Calculated properties

ScIn2SbTe6 [Pm] by rVV10 → unit cell volume 352.5 Å³, number of atoms in the cell 10
Bi2Sb2SeTe5 [Cm] by LDA → unit-cell volume 628.0 Å³, number of formula units Z 2